Computed values

r²SCAN+rVV10 gives C$_{10}$H$_{12}$N$_8$O$_4$ (space group #15) an average electron effective mass of 13.00 m_0.
r²SCAN predicts that PbHgF$_4$ (space group #140) has an average electron effective mass of 0.60 m_0.
r²SCAN+rVV10 predicts that C$_{10}$H$_5$F$_3$N$_4$S (space group #2) has an average electron effective mass of 4.40 m_0.
r²SCAN+rVV10 predicts that SeIBr (space group Cm) has an average electron effective mass of 0.57 m_0.